Q: What does RPBE give for orthorhombic FeSO4 (Pnma, #62) (remark: in its own antiferromagnetic order)?
A: The net magnetic moment is 0.00 μB/formula unit.

Q: What does r2SCAN+rVV10 give for trigonal Na8Ni3Ga4 (P-3m1, #164)?
A: The net magnetic moment is 0.00 μB/formula unit.

Q: What does DFT-r2SCAN give for hexagonal ScS (P6_3/mmc, #194)?
A: The net magnetic moment is 0.00 μB/formula unit.

Task: estimate the r2SCAN+U result for rhombohedral K3Na3CoF8 (R-3m, #166).
Answer: net magnetic moment 3.0 μB/formula unit

Task: estimate the DFT-r2SCAN result for tetragonal VNi12Ge3 (P4/mmm, #123).
Answer: net magnetic moment 0.00 μB/formula unit

Task: estimate the DFT-r2SCAN result for orthorhombic LiBiSCl2 (Cmcm, #63).
Answer: net magnetic moment 0.00 μB/formula unit

Task: estimate the DFT-r2SCAN result for tetragonal VPd12Te3 (P4/mmm, #123).
Answer: net magnetic moment 0.00 μB/formula unit

Q: What does DFT-r2SCAN give for Nb2PdAl3 (P63/mmc)?
A: The net magnetic moment is 0.00 μB/formula unit.

Task: estimate the DFT-r2SCAN result for orthorhombic Nd2Zn5Ge4 (Amm2, #38) (remark: 4f moments left out).
Answer: net magnetic moment 0.00 μB/formula unit

Task: estimate the optB86b-vdW result for monoclinic NbSeS2 (P2_1/m, #11).
Answer: net magnetic moment 0.00 μB/formula unit

Q: What does DFT-r2SCAN give for orthorhombic VCoP (Pnma, #62)?
A: The net magnetic moment is 0.00 μB/formula unit.

Q: What does DFT-r2SCAN give for orthorhombic V2AlZn5 (C222, #21) (remark: another spin order may be lower)?
A: The net magnetic moment is 5.01 μB/formula unit.

Task: estimate the DFT-r2SCAN result for rhombohedral LiIn2RuO6 (R3, #146).
Answer: net magnetic moment 0.00 μB/formula unit

Task: estimate the DFT-PBEsol result for NaSbF6 (P312).
Answer: net magnetic moment 0.00 μB/formula unit

Q: What does DFT-r2SCAN give for YNiH3 (Cmcm)?
A: The net magnetic moment is 0.79 μB/formula unit.

Q: What does DFT-r2SCAN give for Ba4In2Te2Se5 (Imm2)?
A: The net magnetic moment is 0.00 μB/formula unit.

Q: What does PBE+U give for trigonal Li2CrI6O18 (P3, #143) (remark: another spin order may be lower)?
A: The net magnetic moment is 2.00 μB/formula unit.

Task: estimate the DFT-r2SCAN result for tetragonal Ta2NiH (I4/mcm, #140).
Answer: net magnetic moment 0.00 μB/formula unit

Task: estimate the r2SCAN+rVV10 result for orthorhombic RbNaPbO3 (Cmcm, #63).
Answer: net magnetic moment 0.00 μB/formula unit

Q: What does r2SCAN+rVV10 give for orthorhombic CsBrCl2 (Pnma, #62)?
A: The net magnetic moment is 0.00 μB/formula unit.

Task: estimate the DFT-r2SCAN result for hexagonal Mg3Ir (P6_3cm, #185).
Answer: net magnetic moment 0.00 μB/formula unit

Q: What does HISS give for cubic VAu7 (Fm-3m, #225)?
A: The net magnetic moment is 3.0 μB/formula unit.

Q: What does r2SCAN+rVV10 give for orthorhombic Cs2MgSe2 (Ibam, #72)?
A: The net magnetic moment is 0.00 μB/formula unit.

Task: estimate the r2SCAN+rVV10 result for Cs3InSb2 (Ibam).
Answer: net magnetic moment 0.00 μB/formula unit